Simulation summary

According to PBEsol, tetragonal Sc$_{2}$ZrCu$_{3}$ (P4/mmm, tetragonal) has a unit cell volume (Z = 1) of 99.55 Å³.
According to r²SCAN+D4, tetragonal GaBN$_{2}$ (P-4m2, tetragonal) has a unit cell volume of 33.53 Å³, a number of formula units Z of 1 and a volume per atom of 8.383 Å³.
According to r²SCAN, ThBeAlSi2 (P3m1) has a volume of the unit cell (Z = 1) of 98.45 Å³.
According to r²SCAN+rVV10, trigonal Ta$_{3}$Se$_{7}$ (P-3, trigonal) has a cell volume of 470.6 Å³ and a number of atoms in the cell of 20.
At the r²SCAN level, KNa3Al4Si4O16 (I-4) shows a volume of the unit cell of 776.7 Å³ and a number of formula units Z of 2.
According to r²SCAN, orthorhombic Sr$_{2}$InAlO$_{5}$ (Ima2, orthorhombic) has a unit-cell volume (36 atoms) of 510.5 Å³.
According to r²SCAN+rVV10, cubic LiRuZnSb (F-43m, cubic) has a volume of the unit cell (16 atoms) of 241.3 Å³.
According to SevenNet-0 (machine-learned potential), tetragonal YNbO$_{4}$ (P-4m2, tetragonal) has a cell volume of 69.98 Å³, a number of formula units Z of 1 and a volume per atom of 11.66 Å³.
According to PET-OMat-S (machine-learned potential), Ga6AlIn5As3Sb9 (Cm) has a cell volume (Z = 2) of 1487 Å³ and a volume per atom of 30.99 Å³.
According to PBEsol, monoclinic MgIn$_{2}$SnAs$_{4}$ (C2, monoclinic) has a unit-cell volume of 446.1 Å³ and a number of atoms in the cell of 16.
According to r²SCAN+rVV10, D022 VNi3 (I4/mmm) has a volume of the conventional unit cell of 86.08 Å³ and a number of formula units Z of 2.
At the PBE level, rock-salt TiN shows a cell volume (Z = 4) of 76.63 Å³.
At the r²SCAN level, CsCl-type RhIn (Pm-3m) shows a conventional cell volume of 32.89 Å³ and a number of atoms in the cell of 2.
According to PBE, ZrVMn (Imma) has a volume of the unit cell (Z = 4) of 185.2 Å³.
According to PET-OMat-S (machine-learned potential), monoclinic W$_{3}$Ag (P2/m, monoclinic) has a cell volume (Z = 1) of 65.70 Å³.
At the HSE06 level, orthorhombic Y$_{4}$AsBiSb$_{2}$ (Cmmm, orthorhombic) shows a unit-cell volume of 459.5 Å³ and a number of formula units Z of 2.
According to PET-OMat-S (machine-learned potential), zinc-blende ScN has a unit cell volume of 117.3 Å³ and a number of atoms in the cell of 8.
At the r²SCAN+rVV10 level, trigonal Sc$_{9}$In$_{3}$N$_{2}$ (P-3m1, trigonal) shows a conventional cell volume (14 atoms) of 268.2 Å³.
According to SevenNet-0 (machine-learned potential), tetragonal SrIrCoSi$_{2}$ (I-4m2, tetragonal) has a unit cell volume (Z = 2) of 176.1 Å³.
At the r²SCAN level, tetragonal VPd$_{2}$Au (P4/mmm, tetragonal) shows a unit cell volume of 60.43 Å³ and a number of atoms in the cell of 4.
At the PET-OMAD-S (machine-learned potential) level, rhombohedral AgAu$_{4}$CuSn$_{6}$ (R3, rhombohedral) shows a cell volume (hexagonal axes) of 785.1 Å³ and a number of formula units Z of 3.
According to PBEsol, ZrMnPd6 (P4/mmm) has a volume of the conventional unit cell (8 atoms) of 120.1 Å³ and a volume per atom of 15.01 Å³.
At the PBEsol level, GaAlP2 (P-4m2) shows a conventional cell volume of 81.03 Å³, a number of formula units Z of 1 and a volume per atom of 20.26 Å³.
According to r²SCAN, orthorhombic Zr$_{4}$Nb$_{4}$Al$_{3}$Ga (Amm2, orthorhombic) has a unit cell volume of 463.4 Å³ and a number of atoms in the cell of 24.